Computed values

* CuAl2 with Zn on 3 of 8 Cu sites and Sb on 2 of 16 Al sites: r2SCAN (remark: it fails the test of stability) volume change on forming from the elements -1.27 %, heat of formation -0.00584 eV/atom, energy above competing phases 0.13 eV/atom
* stoichiometric FeSn: r2SCAN volume change on forming from the elements -6.70 %, heat of formation 1.18 kJ/mol, energy above competing phases 1.18 kJ/mol, Young's modulus 134.900 GPa, bulk modulus 93.7 GPa, shear modulus 53.5 GPa